DFT results

| formula | symmetry | theory | energy of formation [eV per atom] |
|---|---|---|---|
| Hf3PdPt2Zn2Al | Amm2 | DFT-r2SCAN | -0.87 |
| K4Si23 | Pm-3n | DFT (LDA) | -0.07 |